Calculated properties

Task: estimate the r2SCAN+rVV10 result for AgBaTe2 (space group P4/nmm, No. 129).
Answer: daylight through a 10 nm film 77 %, width of hyperbolic range 1.41 eV and mean interband ε2 from 800 to 2500 nm 0.52

Task: estimate the r2SCAN result for K2TlC2O6 (space group C2/m, No. 12).
Answer: daylight through a 10 nm film 94 %, width of hyperbolic range 1.71 eV and mean interband ε2 from 800 to 2500 nm 0.22